First-principles data

With r2SCAN+rVV10, we obtain for Sn₃HfSSe₇ [Cm] a unit cell volume (Z = 2) of 620.8 Å³. With r2SCAN+rVV10, we obtain for KPt [P6₃/mmc] a unit cell volume of 120.7 Å³ and a number of atoms in the cell of 4. With CHGNet 0.3.0+D3(BJ) (machine-learned potential), we obtain for ZnTe [P3m1] a unit cell volume of 565.5 Å³, a number of atoms in the cell of 20 and a volume per atom of 28.28 Å³. Calculations on Ca₅As₅P₃ [Cm] with optPBE-vdW yield a unit cell volume (26 atoms) of 642.3 Å³ and a volume per atom of 24.70 Å³. With r2SCAN+rVV10, we obtain for Pa₅SiSb₃ [P6₃/mcm] a unit cell volume of 442.3 Å³ and a number of formula units Z of 2. With EAM (force field), we obtain for ZrTaMo₃ [Fmm2] a unit cell volume (20 atoms) of 341.7 Å³ and a volume per atom of 17.09 Å³. Calculations on Hf₄Mo [I4/m] with vdW-DF3-opt1 yield a unit cell volume (10 atoms) of 200.5 Å³ and a volume per atom of 20.05 Å³. With PET-OMat-S (machine-learned potential), we obtain for Hg₃Zn₄S₃Te₄ [R3m] a unit cell volume (hexagonal axes, Z = 3) of 1189 Å³. With MACE-MPA-0 (machine-learned potential), we obtain for HfAu2Zn [Fm-3m] a unit cell volume of 285.8 Å³ and a number of atoms in the cell of 16. Calculations on Ag₄CuIn [F4̄3m] with DFT-LDA yield a unit cell volume (Z = 4) of 419.5 Å³. With optB86b-vdW, we obtain for Zr₂Pb₂CGe₃ [Pmm2] (remark: doubtful: it relaxed to a cell whose proportions differ from the given one's by over 8%) a unit cell volume (Z = 1) of 210.8 Å³. With HSE06 hybrid DFT, we obtain for Cd4ZnHgTe6 [P1] a unit cell volume (Z = 1) of 410.3 Å³. With SevenNet-l3i5 (machine-learned potential), we obtain for cubic perovskite YAlO3 [Pm-3m] a unit cell volume (5 atoms) of 51.44 Å³. With rVV10, we obtain for CH₇N₇O₄ [Pc] a unit cell volume of 343.9 Å³ and a number of formula units Z of 2. With rev-vdW-DF2, we obtain for SiTe₂ [C222] a unit cell volume of 609.5 Å³, a number of atoms in the cell of 18 and a volume per atom of 33.86 Å³. Calculations on HfRuGe [P6̄m2] with AM05 yield a unit cell volume of 48.44 Å³ and a number of formula units Z of 1.